Calculated properties

Zn₄CaSe₅ (#119) | DFT (PBEsol) | lowest optical-branch frequency at the BZ center (negative for an imaginary mode): 20.19 cm^-1 | direction-averaged optical dielectric constant: 6.720 | n_avg (long-wavelength limit, mean over directions): 2.592
AuCu₂SbS₄ (#121), p-type carriers | r2SCAN + SOC (remark: The undoped crystal's own electrons and holes change the coefficient by 10 μV/K or more up to 10²⁰ per cm³ at 300 K, up to 10²⁰ at 600 K and up to 10²¹ at 900 K, and the second set's often at heavier doping and lower temperature too. Those values hang on the overlap, and on giving electrons and holes the same relaxation time. r2SCAN can close a real gap. HSE06 gives these bands a gap of 0.34 eV) | thermopower at 900 K for a doping level of 1e+18 cm⁻³: 24 μV K⁻¹ | thermopower at 900 K for a doping level of 1e+19 cm⁻³: 28 μV K⁻¹ | thermopower at 900 K for a doping level of 1e+20 cm⁻³: 58 μV K⁻¹ | thermopower at 900 K for a doping level of 1e+21 cm⁻³: 135 μV K⁻¹